Within optB88-vdW, Ca5Pd [P-62m] is found to have a lowest optical phonon at the zone centre (negative if imaginary) of -35.17 cm⁻¹.
C5H12Cl2N4OZn [P-1] (P = 6 GPa) was studied in rVV10, where its lowest optical phonon at the zone centre (negative if imaginary) equals 42.90 cm⁻¹.